Computed values

Sr2CuNiCoFeN4 [P4mm] by r²SCAN -> unit cell volume 1108 Å³, number of formula units Z 8
Heusler Co2FeSi by PBE0 -> unit cell volume (Z = 4) 176.8 Å³, volume per atom 11.05 Å³
cubic perovskite KMgH3 by PBEsol -> unit cell volume (Z = 1) 62.54 Å³
orthorhombic C8H4ClNO2 [Pna21] by r2SCAN+rVV10 -> unit cell volume 681.0 Å³, number of atoms in the cell 64
rhombohedral CoPt2Ni4 [R3m] by SevenNet-l3i5 (machine-learned potential) -> unit cell volume (hexagonal axes) 263.6 Å³, number of atoms in the cell 21
cubic Si2Ni [Fm-3m] by revPBE -> unit cell volume 163.8 Å³, number of atoms in the cell 12, volume per atom 13.65 Å³
tetragonal La4Ni3O8 [I4/mmm] by PBEsol (remark: doubtful) -> unit cell volume 396.4 Å³, number of formula units Z 2
trigonal Mn4Fe2Ga3 [P-3m1] by r²SCAN -> unit cell volume 122.3 Å³, number of atoms in the cell 9
trigonal BaCa2MgSn2O8 [P-3] by HSE06 -> unit cell volume (Z = 1) 204.8 Å³
NaMoClF3 [Cc] by r²SCAN -> unit cell volume 365.3 Å³, number of formula units Z 4
Pb4Se3Te [Imm2] by r²SCAN -> unit cell volume 498.3 Å³, number of atoms in the cell 16, volume per atom 31.14 Å³
Cd2BeTe3 [Cmc21] by HSE06 -> unit cell volume (Z = 4) 726.5 Å³, volume per atom 30.27 Å³